DFT results

When Bi2TeS2 (R3m) is calculated with HSE06+SOC, the electron mass in the lightest direction is 0.18 m_e, the electron mass in the heaviest direction is 0.52 m_e, the electron density of states mass is 0.28 m_e, the effective density of conduction states at 300 K is 3.7e+18 per cm³, the hole mass is 0.58 m_e and the hole mass in the lightest direction is 0.48 m_e.